Formula & Space group & Case & Functional & Result \\
\hline
BaZn2(PO4)2 & P21/c & interstitial H & r²SCAN with HSE06 band edges & transition level ε(+/-) measured from the VBM 4.12 eV; transition level ε(+/-) measured down from the CBM 1.99 eV \\
CuAu-ordered AlAs2Ga & P-4m2 & arsenic antisite on the aluminum site (As_Al) & hybrid DFT (HSE06) & transition level ε(2+/+) measured from the VBM 0.64 eV; transition level ε(2+/+) measured down from the CBM 1.20 eV; transition level ε(+/0) measured from the VBM 1.05 eV; transition level ε(+/0) measured down from the CBM 0.79 eV \\